DFT results

[PET-OMAD-S (machine-learned potential)] Au (Im-3m): cell volume V = 33.96 Å³, number of atoms in the cell = 2
[r2SCAN] Ce2O2Se (P-3m1): cell volume V (5 atoms) = 99.80 Å³
[MS0] CsLi2Br3 (P-4m2): cell volume V = 179.9 Å³, number of atoms in the cell = 6
[PBEsol] TiMoAlN (P-6m2): cell volume V = 103.0 Å³, number of formula units Z = 2
[vdW-DF3-opt2] Ti2SnGeO8 (Cmmm): cell volume V = 257.7 Å³, number of formula units Z = 2
[HISS] HfSnS2 (R-3m): cell volume V (hexagonal axes, Z = 3) = 284.1 Å³
[r2SCAN] Ba4Hf3TiO11 (P4mm): cell volume V = 284.2 Å³, number of atoms in the cell = 19
[SevenNet-l3i5 (machine-learned potential)] MgZn4O5 (Cm): cell volume V = 247.1 Å³, number of formula units Z = 2, volume per atom = 12.36 Å³
[PBEsol] LaAgO2 (P-6m2): cell volume V (Z = 1) = 70.72 Å³
[LDA] Sb (Im-3m): cell volume V = 50.98 Å³, number of atoms in the cell = 2
[r2SCAN] Zr6MnNi (I4/mmm): cell volume V = 313.6 Å³, number of atoms in the cell = 16
[r2SCAN] CuPt-type PtAg: cell volume V (hexagonal axes) = 96.12 Å³, number of formula units Z = 3
[SevenNet-0 (machine-learned potential)] AuCu3-type LaPd3: cell volume V (4 atoms) = 75.85 Å³
[PBEsol] Na2KPO4 (I-42m): cell volume V = 222.7 Å³, number of formula units Z = 2
[OFR2] CdV2O6 (Amm2): cell volume V (Z = 2) = 306.9 Å³
[r2SCAN+rVV10] AlGeSi2Te (R-3m): cell volume V (hexagonal axes) = 737.7 Å³, number of atoms in the cell = 30
[r2SCAN+D4] ZnTe (F-43m): cell volume V (8 atoms) = 225.6 Å³
[r2SCAN] PbGeS3 (Pnma): cell volume V = 441.8 Å³, number of formula units Z = 4
[EAM (force field)] CoNi4Ag3 (P4mm): cell volume V (Z = 1) = 109.2 Å³, volume per atom = 13.65 Å³
[r2SCAN] Mo3Ge2Si4 (Fmm2): cell volume V (36 atoms) = 501.5 Å³
[PBEsol] YZr3N4 (Pm-3m): cell volume V = 98.43 Å³, number of formula units Z = 1
[r2SCAN+rVV10+SOC] CsHg (P-1): cell volume V (8 atoms) = 355.6 Å³
[HSE06] CdZn7 (Fm-3m): cell volume V = 517.8 Å³, number of formula units Z = 4
[r2SCAN+rVV10] Cs2Hg3Te4 (Ibam): cell volume V (36 atoms) = 1379 Å³, volume per atom = 38.30 Å³
[PET-MAD-S 1.6+D3(BJ) (machine-learned potential)] 2H-tin disulfide (P-3m1): cell volume V = 68.65 Å³, number of formula units Z = 1, volume per atom = 22.88 Å³
[r2SCAN] Ru2Ge3 (Pbcn): cell volume V = 607.2 Å³, number of atoms in the cell = 40
[PET-MAD-S 1.6 (machine-learned potential)] CsSrH2F (P4/mmm): cell volume V (5 atoms) = 111.8 Å³
[r2SCAN] MoPd2 (I4/mmm): cell volume V = 89.97 Å³, number of formula units Z = 2, volume per atom = 15.00 Å³
[rVV10] ScBi2SbSe2Te4 (Pm): cell volume V = 324.7 Å³, number of atoms in the cell = 10
[LDA] WS (P-6m2): cell volume V = 27.72 Å³, number of formula units Z = 1
[PBEsol] ordered SnS0.5Se0.5 (R-3m): cell volume V (hexagonal axes) = 298.4 Å³, number of atoms in the cell = 12
[PBEsol] ordered In0.5Al0.5N (P3m1): cell volume V = 51.61 Å³, number of atoms in the cell = 4, volume per atom = 12.90 Å³